Simulation summary

Nb2CSb MAX phase / DFT-r2SCAN / unit cell volume: 127.7 Å³ / number of formula units Z: 2
V3B2 (space group P4/mbm) / DFT-PBEsol / unit cell volume: 96.19 Å³ / number of formula units Z: 2
CaCdAsBr (space group Pmm2) / PET-OMAD-S (machine-learned potential) / unit-cell volume: 134.9 Å³ / number of formula units Z: 1
MgCoMnAlO6 (space group R-3) / DFT-r2SCAN / volume of the unit cell (hexagonal axes, 60 atoms): 535.8 Å³
HfTa2TiSi4 (space group Pmm2) / DFT-r2SCAN / unit cell volume (8 atoms): 128.8 Å³
Cd6BeS7 (space group R3m) / DFT-PBEsol / unit cell volume (hexagonal axes): 973.8 Å³ / number of atoms in the cell: 42 / volume per atom: 23.18 Å³
Li5O(BO3) (space group P1) / DFT-r2SCAN / cell volume (10 atoms): 90.20 Å³
Sn2Si3GeSe12 (space group P1) / PET-MAD-S 1.6+D3(BJ) (machine-learned potential) / cell volume: 487.6 Å³ / number of atoms in the cell: 18
TiTaWAl (space group P4mm) / HSE12s+SOC / unit cell volume (Z = 1): 65.37 Å³
LaMn2Ni3 (space group P6/mmm) / MACE-MPA-0 (machine-learned potential) / unit cell volume: 93.23 Å³ / number of atoms in the cell: 6
HfZrTi2Si4 (space group Pmmm) / DFT-PBEsol / unit cell volume: 126.2 Å³ / number of formula units Z: 1
MgZn3O4 (space group P3m1) / SevenNet-0 (machine-learned potential) / cell volume V: 98.90 Å³ / number of formula units Z: 1 / volume per atom: 12.36 Å³
baddeleyite-type titanium(IV) oxide / MACE-MPA-0 (machine-learned potential) / unit cell volume: 119.7 Å³ / number of formula units Z: 4
TaAg2Al3 (space group P4mm) / EAM (force field) (remark: doubtful: it relaxed to a cell whose proportions differ from the given one's by over 8%) / volume of the conventional unit cell (6 atoms): 103.0 Å³ / volume per atom: 17.16 Å³
PbGe3Si8 (space group P3m1) / PET-OMAD-S (machine-learned potential) / cell volume V: 263.7 Å³ / number of formula units Z: 1
NbRu2In (space group Fm-3m) / r²SCAN-L / volume of the conventional unit cell (Z = 4): 258.5 Å³
LuScAl2O6 (space group P4/mmm) / DFT-PBE / unit cell volume (10 atoms): 97.59 Å³
SrLi (space group P4/mmm) / DFT-PBEsol / unit cell volume (2 atoms): 73.49 Å³ / volume per atom: 36.75 Å³
ScMn4B4 (space group P42/n) / DFT-r2SCAN / volume of the unit cell: 185.2 Å³ / number of formula units Z: 2
CdZn3SeSTe2 (space group Cm) / DFT-PBEsol / volume of the conventional unit cell: 410.0 Å³ / number of formula units Z: 2
CmCl3 (space group P63/m) / PBEsol+U / unit-cell volume (8 atoms): 194.2 Å³
GaSCl (space group Amm2) / SevenNet-0+D3(BJ) (machine-learned potential) (remark: doubtful: it relaxed to a cell whose proportions differ from the given one's by over 8%) / volume of the unit cell (Z = 2): 145.4 Å³
Nb4TiN5 (space group I4/mmm) / DFT-PBE / unit cell volume (20 atoms): 211.8 Å³
Cu3NiO5 (space group P1) / r²SCAN+U / cell volume: 694.1 Å³ / number of formula units Z: 8 / volume per atom: 9.640 Å³
SrZn2GaSn (space group I4mm) / DFT-r2SCAN / conventional cell volume: 221.6 Å³ / number of formula units Z: 2
Cu3ScO3 (space group Pnna) / DFT-r2SCAN / conventional cell volume (56 atoms): 670.9 Å³
UPdZn (space group P-62m) / DFT-PBEsol (remark: not the ground state) / unit cell volume: 161.3 Å³ / number of atoms in the cell: 9 / volume per atom: 17.92 Å³
CaTiSi2O7·3H2O (space group P1) / DFT-r2SCAN / conventional cell volume (40 atoms): 381.2 Å³
Hg4SeS3 (space group P-43m) / DFT-HSE06 / unit cell volume (8 atoms): 214.6 Å³
Ag2TiTeO6 (space group R3) / DFT-HSE06 / unit-cell volume (hexagonal axes): 400.2 Å³ / number of formula units Z: 3
GdPd8Bi (space group P4/m) / DFT-r2SCAN / volume of the unit cell (Z = 1): 168.8 Å³ / volume per atom: 16.88 Å³
KPtIn (space group F-43m) / DFT-PBE / unit cell volume (12 atoms): 341.0 Å³ / volume per atom: 28.42 Å³